r2SCAN run on PbAlF5 (P4) finished: D_calc = 5.59 g/cm^3, cohesive energy (E_coh) = 4.82 eV/atom
r2SCAN run on ScIrTe (F4̄3m) finished: D_calc = 9.68 g/cm^3, energy relative to the most stable decomposition products = 73 meV/atom, cohesive energy (E_coh) = 5.49 eV/atom
r²SCAN+U run on MnFeGaO₄ (Imma) finished: D_calc = 5.30 g/cm^3, energy relative to the most stable decomposition products = 8 meV/atom
r²SCAN+rVV10 run on Rb₂LiYCl₆ (Fm3̄m) finished: D_calc = 2.96 g/cm^3, energy relative to the most stable decomposition products = 2 meV/atom, cohesive energy (E_coh) = 4.03 eV/atom
r2SCAN run on Y₅Fe₂Te₂ (Cmcm) finished: D_calc = 5.82 g/cm^3, cohesive energy (E_coh) = 4.53 eV/atom, N(EF) = 0.41 per eV per atom
PBEsol run on rock salt ZrC (Fm3̄m), -1.5% uniaxial strain along [110] finished: D_calc = 6.795 g/cm^3, average nearest-neighbor distance = 2.322 Å, shortest Zr–X distance (X in the first shell) = 2.322 Å, first-shell Zr bond distance (max.) = 2.340 Å, mean lateral strain ε_lat = 0.336 % [experiment: unstrained ZrC (Fm-3m): density 6.73 g/cm³]
PBEsol run on U3Ni3Bi4 (I-43d) finished: D_calc = 13.51 g/cm^3, N(EF) = 2.46 per eV per atom
r2SCAN run on KZnPO₄ (P6₃) finished: D_calc = 3.23 g/cm^3, energy relative to the most stable decomposition products = 8 meV/atom, cohesive energy (E_coh) = 4.75 eV/atom
r²SCAN+rVV10 run on Ca₂Eu₂Sb₂O (I4/mmm) finished: D_calc = 5.78 g/cm^3, energy relative to the most stable decomposition products = -33 meV/atom, cohesive energy (E_coh) = 4.42 eV/atom, N(EF) = 0.07 per eV per atom
r2SCAN run on Co₇Ge (P6̄m2) finished: D_calc = 9.16 g/cm^3, energy relative to the most stable decomposition products = 63 meV/atom, cohesive energy (E_coh) = 4.58 eV/atom, N(EF) = 0.86 per eV per atom
r2SCAN run on NaPdPtZn₃ (C222₁) finished: D_calc = 7.81 g/cm^3, energy relative to the most stable decomposition products = 40 meV/atom, cohesive energy (E_coh) = 2.97 eV/atom, N(EF) = 0.31 per eV per atom
r2SCAN run on NaMn₃O₄ (C2/m) finished: D_calc = 4.82 g/cm^3, energy relative to the most stable decomposition products = 51 meV/atom, cohesive energy (E_coh) = 4.70 eV/atom, N(EF) = 0.42 per eV per atom
r2SCAN run on TlFe(SO4)2 (P-3) finished: D_calc = 4.41 g/cm^3, cohesive energy (E_coh) = 4.45 eV/atom
r2SCAN run on ScTi₁₀As₁₂ (P3m1) finished: D_calc = 5.72 g/cm^3, energy relative to the most stable decomposition products = 34 meV/atom, cohesive energy (E_coh) = 4.74 eV/atom, N(EF) = 0.48 per eV per atom
r²SCAN+rVV10 run on K₄Li₂TlP₃ (Fmm2) finished: D_calc = 2.85 g/cm^3, cohesive energy (E_coh) = 2.46 eV/atom
r2SCAN run on Ba₃MgAl₈ (Pmm2) finished: D_calc = 3.49 g/cm^3, energy relative to the most stable decomposition products = 59 meV/atom, cohesive energy (E_coh) = 3.26 eV/atom, N(EF) = 0.39 per eV per atom
PBE run on CrPt₂Zn₂ (I4mm) finished: D_calc = 13.08 g/cm^3, cohesive energy (E_coh) = 3.84 eV/atom, N(EF) = 0.36 per eV per atom
r2SCAN run on Ga₂O₃ (Pbcn) finished: D_calc = 6.63 g/cm^3, energy relative to the most stable decomposition products = 77 meV/atom, cohesive energy (E_coh) = 4.85 eV/atom [experiment: Ga2O3 (C2/m): cohesive energy 4.94 eV per atom (heats of formation); Ga2O3 (alpha, R-3c): density 6.44 g/cm³]
r2SCAN run on Rb2SbF5 (I4mm) finished: D_calc = 3.93 g/cm^3, energy relative to the most stable decomposition products = 58 meV/atom, cohesive energy (E_coh) = 3.83 eV/atom
r2SCAN run on V₆IrPt (Pm3̄) finished: D_calc = 10.61 g/cm^3, energy relative to the most stable decomposition products = 4 meV/atom, cohesive energy (E_coh) = 5.63 eV/atom, N(EF) = 0.99 per eV per atom
r²SCAN+rVV10 run on TiTa₈Te (P4/nmm) finished: D_calc = 14.37 g/cm^3, energy relative to the most stable decomposition products = 34 meV/atom, cohesive energy (E_coh) = 7.55 eV/atom, N(EF) = 1.06 per eV per atom
r2SCAN run on CeMgOsSi (P4/nmm) finished: D_calc = 6.63 g/cm^3, cohesive energy (E_coh) = 4.98 eV/atom, N(EF) = 0.85 per eV per atom
r²SCAN+rVV10 run on InZrTe₂ (R3̄m) finished: D_calc = 6.60 g/cm^3, cohesive energy (E_coh) = 4.10 eV/atom, N(EF) = 0.593 per eV per atom
r2SCAN run on KLaCu₂As₂ (C2/m) finished: D_calc = 5.60 g/cm^3, energy relative to the most stable decomposition products = 27 meV/atom, cohesive energy (E_coh) = 3.84 eV/atom